First-principles data

Compound, Symmetry, Theory, Result
NbIr6Zn5, #65, r2SCAN, bare intraband plasma frequency ħω_p 5.23 eV; minimum unscreened plasma energy over polarizations 4.95 eV; position of the lowest plasmon resonance 19.74 eV; solar absorptivity of the opaque material 44 %; luminous transmittance of a 10 nm thick film 22 %; hyperbolic bandwidth 0.00 eV
Sc2MgPd2, #71, r2SCAN, bare intraband plasma frequency ħω_p 4.21 eV; minimum unscreened plasma energy over polarizations 2.99 eV; position of the lowest plasmon resonance 10.29 eV; quasi-static Q_LSPR (−ε1/ε2) at 633 nm 0.35; solar absorptivity of the opaque material 41 %; luminous transmittance of a 10 nm thick film 39 %
Y3NiGa5, P-62m, r2SCAN, bare intraband plasma frequency ħω_p 2.69 eV; minimum unscreened plasma energy over polarizations 2.51 eV; position of the lowest plasmon resonance 14.33 eV; solar absorptivity of the opaque material 45 %; luminous transmittance of a 10 nm thick film 22 %; hyperbolic bandwidth 0.00 eV
Mo3As7, #229, r2SCAN, bare intraband plasma frequency ħω_p 1.92 eV; position of the lowest plasmon resonance 21.04 eV; solar absorptivity of the opaque material 51 %; luminous transmittance of a 10 nm thick film 17 %; average interband ε₂ between 800 and 2500 nm 20
YRuRh2Ga4, #166, r2SCAN, bare intraband plasma frequency ħω_p 3.93 eV; minimum unscreened plasma energy over polarizations 2.00 eV; position of the lowest plasmon resonance 17.59 eV; quasi-static Q_LSPR (−ε1/ε2) at 633 nm 0.03; solar absorptivity of the opaque material 46 %; luminous transmittance of a 10 nm thick film 27 %
CeIrAlH2, #194, r2SCAN, bare intraband plasma frequency ħω_p 2.94 eV; minimum unscreened plasma energy over polarizations 2.55 eV; position of the lowest plasmon resonance 15.26 eV; quasi-static Q_LSPR (−ε1/ε2) at 633 nm 0.04; solar absorptivity of the opaque material 53 %; luminous transmittance of a 10 nm thick film 49 %
CaAlSn2, #139, r2SCAN, bare intraband plasma frequency ħω_p 4.77 eV; minimum unscreened plasma energy over polarizations 1.67 eV; position of the lowest plasmon resonance 13.04 eV; solar absorptivity of the opaque material 42 %; luminous transmittance of a 10 nm thick film 20 %; hyperbolic bandwidth 0.41 eV
CuTe2Se2, #15, r2SCAN+rVV10, bare intraband plasma frequency ħω_p 3.31 eV; minimum unscreened plasma energy over polarizations 2.00 eV; position of the lowest plasmon resonance 18.24 eV; solar absorptivity of the opaque material 50 %; hyperbolic bandwidth 0.00 eV
Zr2SnSb3, #115, r2SCAN, bare intraband plasma frequency ħω_p 3.43 eV; minimum unscreened plasma energy over polarizations 1.89 eV; position of the lowest plasmon resonance 16.27 eV; solar absorptivity of the opaque material 48 %; luminous transmittance of a 10 nm thick film 17 %; hyperbolic bandwidth 0.00 eV
Ba2Ga5Sn3, #115, r2SCAN, bare intraband plasma frequency ħω_p 4.80 eV; minimum unscreened plasma energy over polarizations 1.30 eV; position of the lowest plasmon resonance 11.65 eV; solar absorptivity of the opaque material 36 %; luminous transmittance of a 10 nm thick film 15 %; hyperbolic bandwidth 0.17 eV
BaPtAuZn2, #107, r2SCAN, bare intraband plasma frequency ħω_p 5.10 eV; minimum unscreened plasma energy over polarizations 4.78 eV; position of the lowest plasmon resonance 10.26 eV; quasi-static Q_LSPR (−ε1/ε2) at 633 nm 0.73; solar absorptivity of the opaque material 38 %; luminous transmittance of a 10 nm thick film 34 %
MgCuBi, P63mc, r2SCAN, bare intraband plasma frequency ħω_p 2.98 eV; minimum unscreened plasma energy over polarizations 2.90 eV; position of the lowest plasmon resonance 13.55 eV; solar absorptivity of the opaque material 46 %; luminous transmittance of a 10 nm thick film 10 %; hyperbolic bandwidth 0.00 eV
CaYPt2, #38, r2SCAN, bare intraband plasma frequency ħω_p 4.25 eV; minimum unscreened plasma energy over polarizations 3.37 eV; position of the lowest plasmon resonance 10.35 eV; solar absorptivity of the opaque material 49 %; luminous transmittance of a 10 nm thick film 24 %; hyperbolic bandwidth 0.00 eV
Ba2PtAu2, #12, r2SCAN, bare intraband plasma frequency ħω_p 2.79 eV; minimum unscreened plasma energy over polarizations 2.35 eV; solar absorptivity of the opaque material 57 %; luminous transmittance of a 10 nm thick film 39 %; hyperbolic bandwidth 0.00 eV; average interband ε₂ between 800 and 2500 nm 15
Sr3Si5, Cmcm, r2SCAN, bare intraband plasma frequency ħω_p 2.43 eV; minimum unscreened plasma energy over polarizations 2.26 eV; position of the lowest plasmon resonance 13.08 eV; solar absorptivity of the opaque material 57 %; luminous transmittance of a 10 nm thick film 35 %; hyperbolic bandwidth 0.00 eV
MgCu3Al2, #123, r2SCAN, bare intraband plasma frequency ħω_p 7.03 eV; minimum unscreened plasma energy over polarizations 6.63 eV; position of the lowest plasmon resonance 15.25 eV; quasi-static Q_LSPR (−ε1/ε2) at 633 nm 0.45; solar absorptivity of the opaque material 27 %; luminous transmittance of a 10 nm thick film 13 %
Pd2RhSn, #119, r2SCAN, bare intraband plasma frequency ħω_p 5.04 eV; minimum unscreened plasma energy over polarizations 4.99 eV; position of the lowest plasmon resonance 17.82 eV; quasi-static Q_LSPR (−ε1/ε2) at 633 nm 0.15; solar absorptivity of the opaque material 40 %; luminous transmittance of a 10 nm thick film 25 %
BaPdPtSn2, #129, r2SCAN, bare intraband plasma frequency ħω_p 4.06 eV; minimum unscreened plasma energy over polarizations 2.92 eV; position of the lowest plasmon resonance 11.37 eV; quasi-static Q_LSPR (−ε1/ε2) at 633 nm 0.85; solar absorptivity of the opaque material 38 %; luminous transmittance of a 10 nm thick film 41 %
ThCoGe, #63, r2SCAN, bare intraband plasma frequency ħω_p 2.79 eV; minimum unscreened plasma energy over polarizations 2.61 eV; position of the lowest plasmon resonance 15.43 eV; solar absorptivity of the opaque material 45 %; luminous transmittance of a 10 nm thick film 31 %; hyperbolic bandwidth 0.00 eV
Nb6WRh, #200, r2SCAN, bare intraband plasma frequency ħω_p 3.91 eV; position of the lowest plasmon resonance 10.43 eV; quasi-static Q_LSPR (−ε1/ε2) at 633 nm 0.22; solar absorptivity of the opaque material 32 %; luminous transmittance of a 10 nm thick film 13 %; average interband ε₂ between 800 and 2500 nm 69
NaV2Cl6, #12, r2SCAN+U, bare intraband plasma frequency ħω_p 0.35 eV; minimum unscreened plasma energy over polarizations 0.12 eV; position of the lowest plasmon resonance 0.62 eV; optical transparency window width ΔE above the plasmon 4.44 eV; solar absorptivity of the opaque material 90 %; luminous transmittance of a 10 nm thick film 97 %
Y4Ni3In16, #123, r2SCAN, bare intraband plasma frequency ħω_p 3.47 eV; minimum unscreened plasma energy over polarizations 2.41 eV; position of the lowest plasmon resonance 12.35 eV; quasi-static Q_LSPR (−ε1/ε2) at 633 nm 0.13; solar absorptivity of the opaque material 35 %; luminous transmittance of a 10 nm thick film 15 %
Mg2Zn2Ga, #71, r2SCAN, bare intraband plasma frequency ħω_p 6.67 eV; minimum unscreened plasma energy over polarizations 6.59 eV; position of the lowest plasmon resonance 12.57 eV; quasi-static Q_LSPR (−ε1/ε2) at 633 nm 0.57; solar absorptivity of the opaque material 27 %; luminous transmittance of a 10 nm thick film 12 %
Y2RuSi2, #127, r2SCAN, bare intraband plasma frequency ħω_p 3.24 eV; minimum unscreened plasma energy over polarizations 2.58 eV; position of the lowest plasmon resonance 16.85 eV; solar absorptivity of the opaque material 50 %; luminous transmittance of a 10 nm thick film 26 %; hyperbolic bandwidth 0.00 eV